The (001) face of MnCo3Ga2 (Cmmm, No. 65) (terminated by a half layer of MnGa2 over 3 Co) was studied in r2SCAN, where its outer atoms move out from slab middle (Mn) equals -0.04 Å and its outer atoms move out from slab middle (Ga) equals -0.09 Å. Within r2SCAN+U, Tl2CoMnCl6 (P-1) is found to have an electron density of states mass of 7.7 m_e, an effective density of conduction states at 300 K of 5.4e+20 per cm³, a distance to the next conduction band of its spin of 0.09 eV, a distance to the conduction bottom of the other spin of 1.38 eV, a hole mass of 4.6 m_e and a hole density of states mass of 7.7 m_e. HfTa2P (Cmcm, No. 63) was studied in r2SCAN, where its interband ε2 (3 eV) equals 16 and its interband ε2 (5 eV) equals 11. Within r2SCAN+U and HSE06, ferric arsenate (FeAsO4) (Imma, No. 74) is found to have a strongest infrared line of 878 cm-1, a strongest infrared line's intensity of 876 km/mol, a total infrared intensity of 5161 km/mol and a highest polar longitudinal frequency of 990 cm-1.